Computed values

NaPr(SeO₄)₂ (P-1, no. 2), Na antisite on the Pr site (Na(Pr)), chemical potentials set by the host's decomposition products
functional: r2SCAN with HSE06 band edges
remark: further charges may be stable
formation energy (charge -1, Fermi level at VBM): 4.31 eV
formation energy (charge -2, Fermi level at VBM): 6.59 eV

InGaS₃ (Cmc2₁, no. 36), substitutional Sn impurity at the In site (Sn(In)), under the most favorable growth conditions for the defect
functional: r2SCAN+rVV10 with HSE06 band edges
formation energy (charge +1, Fermi level at VBM): -1.25 eV
formation energy (charge 0, Fermi level at VBM): 0.69 eV
formation energy (charge -1, Fermi level at VBM): 2.85 eV

Zr₅Ti₇O₂₄ (Pc, no. 7), interstitial O (Oᵢ), under the most favorable growth conditions for the defect
functional: r2SCAN with HSE06 band edges
formation energy (charge -2, Fermi level at VBM): 7.09 eV

SrCa5S6 (C2/m), Ca vacancy, site 4g at 0 0.33 0, in the growth that favours it most
functional: r2SCAN with HSE06 band edges
formation energy (charge +4, Fermi level at VBM): 1.99 eV
formation energy (charge +3, Fermi level at VBM): 1.89 eV
formation energy (charge +2, Fermi level at VBM): 1.64 eV
formation energy (charge 0, Fermi level at VBM): 3.21 eV
formation energy (charge -1, Fermi level at VBM): 3.58 eV
formation energy (charge -2, Fermi level at VBM): 4.43 eV

Rh2O3(II)-type In₂O₃, interstitial In (Inᵢ), under the most favorable growth conditions for the defect
functional: r2SCAN with HSE06 band edges
remark: further charges may be stable
formation energy (charge +3, Fermi level at VBM): -3.18 eV
formation energy (charge 0, Fermi level at VBM): 4.05 eV

Ca₆SnO₈ (Fm-3m, no. 225), substitutional N impurity at the O site (N(O)), 24e position (0.22, 0, 0), grown under conditions most conducive to this defect
functional: r2SCAN with HSE06 band edges
formation energy (charge +2, Fermi level at VBM): 1.48 eV
formation energy (charge +1, Fermi level at VBM): 2.08 eV
formation energy (charge 0, Fermi level at VBM): 3.39 eV
formation energy (charge -1, Fermi level at VBM): 5.95 eV

ordered Mg₀.₅Hg₀.₅Se (P-4m2, no. 115), substitutional Li impurity at the Hg site (Li(Hg)), under the most favorable growth conditions for the defect
functional: r2SCAN+rVV10 with HSE06 band edges
formation energy (charge +1, Fermi level at VBM): 0.69 eV
formation energy (charge -1, Fermi level at VBM): 1.13 eV

KLaTe₂ (R-3m, no. 166), Te vacancy defect (Vac(Te)), under the most favorable growth conditions for the defect
functional: r2SCAN+rVV10 with HSE06 band edges
remark: further charges may be stable
formation energy (charge +2, Fermi level at VBM): -1.92 eV
formation energy (charge +1, Fermi level at VBM): -0.60 eV

chalcopyrite AgInSe₂, substitutional F impurity at the Se site (F(Se)), under the most favorable growth conditions for the defect
functional: r2SCAN+rVV10 with HSE06 band edges
remark: further charges may be stable
formation energy (charge +1, Fermi level at VBM): 0.60 eV
formation energy (charge 0, Fermi level at VBM): 1.52 eV
formation energy (charge -1, Fermi level at VBM): 2.65 eV

Cu₂CdSiSe₄ (Pmn2₁, no. 31), substitutional N impurity at the Se site (N(Se)), 2a site at x = 0, y = 0.29, z = 0.16, growth conditions giving the lowest defect formation energy
functional: r2SCAN with HSE06 band edges
remark: further charges may be stable
formation energy (charge 0, Fermi level at VBM): 2.98 eV
formation energy (charge -1, Fermi level at VBM): 3.37 eV

NdMoO₄Br (P-1, no. 2), substitutional N impurity at the O site (N(O)), Wyckoff 2i, x = 0.19, y = 0.43, z = 0.7, growth conditions giving the defect its lowest formation energy
functional: r2SCAN with HSE06 band edges
remark: further charges may be stable
formation energy (charge +1, Fermi level at VBM): 3.55 eV
formation energy (charge 0, Fermi level at VBM): 2.63 eV
formation energy (charge -1, Fermi level at VBM): 3.75 eV

CdGa₄Sb₄Se (R3m, no. 160), Ga vacancy defect (Vac(Ga)), 3a site at x = 0, y = 0, z = 0.4, growth conditions giving the lowest defect formation energy
functional: r2SCAN+rVV10 with HSE06 band edges
remark: further charges may be stable
formation energy (charge -2, Fermi level at VBM): 1.94 eV
formation energy (charge -3, Fermi level at VBM): 2.71 eV